First-principles data

| crystal | symmetry | theory | density [g/cm³] | energy above competing phases [meV/atom] |
|---|---|---|---|---|
| Co2CuO4 | No. 141 | r²SCAN+U | 6.31 | 2 |